| Formula | Symmetry | Theory | Result |
|---|---|---|---|
| Mg6Ti2SiC | P3m1, No. 156 | DFT (r2SCAN) | volume 18.4 Å³ per atom |
| α-zirconium nitride bromide | - | DFT (r2SCAN) | net moment 0.00 μB per atom |
| Ra2TiTcO6 | Amm2, No. 38 | DFT (r2SCAN) | volume 13.7 Å³ per atom |
| LaEuCo2O6 | Pmn2_1, No. 31 | DFT (r2SCAN) | largest atomic moment 6.05 μB; magnetisation 0.64 T; lead of parallel spins over the best other order 7 meV per magnetic atom |